* SnPo (F-43m): r2SCAN unit cell volume (8 atoms) 386.8 Å³
* C2H9GaN2 (Cc): r2SCAN+rVV10 unit cell volume 1000 Å³, number of formula units Z 8, volume per atom 8.930 Å³
* TaZn3 (P-6m2): r2SCAN unit cell volume (4 atoms) 61.85 Å³
* Rh2O3(III)-type indium sesquioxide: r2SCAN+D3(BJ)-ATM unit cell volume 498.4 Å³, number of atoms in the cell 40
* Hf4SnC2Se (P-6m2): r2SCAN unit cell volume 133.1 Å³, number of atoms in the cell 8, volume per atom 16.63 Å³
* Y3InS6 (R3): WC unit cell volume (hexagonal axes) 717.6 Å³, number of atoms in the cell 30
* WNi7 (P-6m2): PBEsol unit cell volume (Z = 1) 87.63 Å³
* AuCuIn (P3m1): MACE-MPA-0 (machine-learned potential) unit cell volume (Z = 1) 54.23 Å³, volume per atom 18.08 Å³
* Mg4AsCl5 (P-62m): SevenNet-l3i5 (machine-learned potential) unit cell volume 256.2 Å³, number of atoms in the cell 10
* CuFeVO5 (P-1): r2SCAN unit cell volume (16 atoms) 195.4 Å³
* AlTa3N6 (R3): r2SCAN unit cell volume (hexagonal axes, Z = 3) 331.2 Å³
* LiYS2 (I-42d): r2SCAN unit cell volume 408.8 Å³, number of atoms in the cell 16
* Al2Te2ClBr (Cm): HSE06+D3 unit cell volume 408.0 Å³, number of formula units Z 2, volume per atom 34.00 Å³
* rock-salt magnesia: LDA+U unit cell volume (8 atoms) 71.95 Å³
* Zn2SeTe (P-4m2): Stillinger-Weber (force field) unit cell volume 102.6 Å³, number of formula units Z 1
* Hf2Co3Si (P63/mmc): r2SCAN unit cell volume 160.2 Å³, number of formula units Z 2